The (110) surface plane of CrSc2F8 [C2/m] (10.2 Å thick film) was studied in PBEsol, where its surface electron affinity equals 4.5 eV.
Within HSE06, the (101) surface plane of chiolite (Al3Na5F14) (F-terminated, with F, F, Na, NaAl, Na, F, F, F, F, F and F beneath, from the bulk band edges) is found to have a surface electron affinity of 1.3 eV.
Within r2SCAN, the (010) surface of ZnGaSnSb3 [Imm2] (8.9 Å film) is found to have a surface electron affinity of 4.4 eV.
Within HISS, the (010) surface plane of AlBN2 [Pc] (5.6 Å thick film) is found to have a surface electron affinity of 1.7 eV.